{"compound": "tetragonal HfZrTi2N4", "space_group": "#123", "method": "HSEsol", "computed bandgap [eV]": 0.00}
{"compound": "Cs2AgInBr6", "space_group": "P-3m1", "method": "HSEsol", "cell volume per atom [Å3/atom]": 34.2}
{"compound": "hexagonal LiYI3", "space_group": "#182", "method": "r2SCAN+rVV10", "width of the transparency window above the lowest plasmon [eV]": 2.77, "width of the spectral range with hyperbolic behavior [eV]": 1.12, "chroma C*": 3, "L*": 39, "a* value": -1, "b*": -3}
{"compound": "H3C–Si(O)(O)–Si–H dimers at +0.5% strain", "method": "GGA-PBE", "combined strain and steric hindrance energy [eV per dimer]": 0.86, "ionization potential (IP) [eV]": 4.04}
{"compound": "full-Heusler Rh2MnSb", "space_group": "Fm-3m", "method": "r²SCAN", "maximum local magnetic moment [Bohr magnetons]": 4.08, "magnetic polarization J [T]": 1.04, "absolute DOS spin polarization at EF [%]": 26}
{"compound": "monoclinic RaSrI4", "space_group": "#4", "method": "HSEsol", "E_compound − E_competing phases [meV per atom]": 29}
{"compound": "monoclinic Si15N19", "space_group": "#12", "method": "r2SCAN, averaged at 300 K", "⟨mh*⟩ [m0]": 1.21}
{"compound": "orthorhombic HeSiO2", "space_group": "#46", "method": "PBE0", "cell volume per atom [Å3/atom]": 12.6}